Calculated properties

1. FrEuO2 (P6_3/mmc, #194): r²SCAN unit cell volume (8 atoms) 160.9 Å³
2. RuAu5Zn6 (Cmmm, #65): r²SCAN unit-cell volume (Z = 2) 365.3 Å³
3. Mg4TeSeS2 (Cm, #8): revPBE unit cell volume 441.7 Å³, number of atoms in the cell 16, volume per atom 27.61 Å³
4. LaNi2Si2 (I4/mmm, #139): CHGNet 0.3.0 (machine-learned potential) conventional cell volume 163.6 Å³, number of atoms in the cell 10
5. BaSrNiAsO6 (F-43m, #216): MACE-MPA-0 (machine-learned potential) volume of the conventional unit cell (40 atoms) 500.8 Å³
6. Co3AgRu3 (I4mm, #107): PET-OMat-S (machine-learned potential) unit cell volume (14 atoms) 184.5 Å³, volume per atom 13.18 Å³
7. Rb2Tl2SnBr6 (C2/m, #12): r²SCAN+rVV10 cell volume V (22 atoms) 842.6 Å³
8. disodium dimolybdate (Cmce, #64): r²SCAN unit cell volume 1254 Å³, number of formula units Z 8
9. ceria (CeO2) (Fm-3m): LAK unit cell volume (12 atoms) 165.7 Å³
10. TaSiGe (Fmm2): HSE volume of the unit cell (12 atoms) 183.0 Å³
11. ScAl2N3 (P3m1, #156): MACE-MPA-0+D3(BJ) (machine-learned potential) unit cell volume (Z = 1) 70.32 Å³
12. NbNiAs (Pnma, #62): GGA-PBE unit cell volume 172.6 Å³, number of formula units Z 4, volume per atom 14.38 Å³
13. GaBP2 (P3m1, #156): GGA-PBEsol cell volume (4 atoms) 62.24 Å³
14. GaAl4P5 (I-4m2): GGA-PBEsol volume of the conventional unit cell (20 atoms) 408.0 Å³
15. Rh2VGe (Cmcm): r²SCAN cell volume (Z = 4) 224.5 Å³
16. chromium monoarsenide (Pnma, #62): r²SCAN, at 300 K with vibrations unit cell volume (Z = 4) 135.1 Å³
17. Au4Zn (R-3m, #166): r²SCAN unit-cell volume (hexagonal axes, Z = 3) 253.5 Å³
18. CuAu-ordered Ga2AsSb (P-4m2, #115): SevenNet-l3i5 (machine-learned potential) volume of the unit cell (4 atoms) 106.4 Å³, volume per atom 26.60 Å³
19. LiMnRhO4 (Imma): GGA-PBEsol volume of the unit cell (Z = 4) 284.0 Å³, volume per atom 10.14 Å³
20. LiAlSe2 (I-42d): rSCAN conventional cell volume (Z = 4) 371.2 Å³
21. VHfCN (R3m, #160): GGA-PBEsol unit cell volume (hexagonal axes) 122.4 Å³, number of formula units Z 3
22. Y3NiZn2Al3 (P-62m, #189): GGA-PBEsol conventional cell volume 170.9 Å³, number of formula units Z 1
23. CsTlCo2Cl8 (P-1): r²SCAN+U+rVV10 unit-cell volume 354.6 Å³, number of formula units Z 1, volume per atom 29.55 Å³
24. SrSbO3 (C2/m): GGA-PBEsol volume of the unit cell (20 atoms) 285.3 Å³